First-principles data

crystal & symmetry & functional & remark & result \\
\hline
NbIrNiZn & I-4m2, tetragonal & DFT-LDA & - & unit cell volume (Z = 2) 107.5 Å³ \\
Hf2TeBr2 & P63/mmc & r2SCAN meta-GGA & - & unit cell volume (10 atoms) 250.5 Å³ \\
Ca3Ta2O3Te4 & P6_3, hexagonal & r2SCAN meta-GGA & - & unit cell volume 557.8 Å³; number of atoms in the cell 24 \\
Ta3Nb5Si6 & Amm2 & r2SCAN meta-GGA & - & unit cell volume 447.8 Å³; number of formula units Z 2; volume per atom 15.99 Å³ \\
YZrB4 & P6/mmm, hexagonal & r2SCAN+rVV10 & - & unit cell volume 66.55 Å³; number of atoms in the cell 6; volume per atom 11.09 Å³ \\
Zr4FeIr3 & I4/mmm, tetragonal & DFT (PBEsol) & - & unit cell volume (Z = 2) 273.2 Å³ \\
NiPt3 & I4/mmm, tetragonal & r2SCAN meta-GGA & - & unit cell volume (8 atoms) 114.6 Å³ \\
CaCd2ZnSe4 & R3m, rhombohedral & SCAN+rVV10 & - & unit cell volume (hexagonal axes) 678.7 Å³; number of atoms in the cell 24 \\
Zr2PtSi2 & Immm, orthorhombic & PET-OMat-S (machine-learned potential) & - & unit cell volume (Z = 2) 171.2 Å³; volume per atom 17.12 Å³ \\
LaNbS4 & P2/c, monoclinic & r2SCAN+rVV10 & - & unit cell volume (Z = 2) 280.2 Å³ \\
NbAuAl & I4mm & r2SCAN meta-GGA & - & unit cell volume 99.35 Å³; number of atoms in the cell 6 \\
Sc3Zn & Imma, orthorhombic & r2SCAN meta-GGA & - & unit cell volume (16 atoms) 342.9 Å³; volume per atom 21.43 Å³ \\
Hf5CN4 & I4/m, tetragonal & r2SCAN meta-GGA & - & unit cell volume 235.4 Å³; number of atoms in the cell 20 \\
Ca6AgZn5 & Cmmm, orthorhombic & r2SCAN meta-GGA & - & unit cell volume (Z = 2) 587.5 Å³ \\
Fe7Ni2 & P-3m1, trigonal & r2SCAN meta-GGA & - & unit cell volume 104.5 Å³; number of atoms in the cell 9 \\
V4Mo3Tc & I4/mmm & r2SCAN meta-GGA & - & unit cell volume 225.6 Å³; number of atoms in the cell 16 \\
Ta4Au & Fmmm & EAM (force field) & doubtful: it relaxed to a cell whose proportions differ from the given one's by over 8% & unit cell volume 363.8 Å³; number of atoms in the cell 20; volume per atom 18.19 Å³ \\
CrIr5 & Cmmm & DFT (PBEsol) & - & unit cell volume (Z = 2) 163.6 Å³ \\
Ti2ZnN & Cmcm & r2SCAN meta-GGA & - & unit cell volume 201.3 Å³; number of formula units Z 4; volume per atom 12.58 Å³ \\
AcVO3 & Pm-3m, cubic & r2SCAN+rVV10 & - & unit cell volume 61.55 Å³; number of atoms in the cell 5; volume per atom 12.31 Å³ \\
BaGa & P-1, triclinic & r2SCAN meta-GGA & - & unit cell volume 267.8 Å³; number of formula units Z 4 \\
K3NaHg8 & P3m1, trigonal & PET-OMat-S (machine-learned potential) & - & unit cell volume 375.4 Å³; number of formula units Z 1 \\
LiOsCa2O6 & Fm-3m & r2SCAN meta-GGA & - & unit cell volume 444.6 Å³; number of formula units Z 4 \\
MgZn4O5 & Immm, orthorhombic & HSE06 hybrid DFT & - & unit cell volume 193.4 Å³; number of atoms in the cell 20 \\